Computed values

Q: What does r2SCAN give for tetragonal Pr₃Ta₂N₆ in I4/mmm?
A: The volume of the unit cell is 327.6 Å³ and the number of atoms in the cell is 22.

Task: estimate the r2SCAN result for CuScS2 in P3m1.
Answer: cell volume (4 atoms) 72.44 Å³ and volume per atom 18.11 Å³

Q: What does EAM (force field) give for hexagonal PtCu in P6̄m2?
A: The unit cell volume (2 atoms) is 25.34 Å³ and the volume per atom is 12.67 Å³.

Q: What does EAM (force field) give for monoclinic Co₂Cu₅Ni₅ in C2/m?
A: The volume of the unit cell is 271.2 Å³ and the number of formula units Z is 2.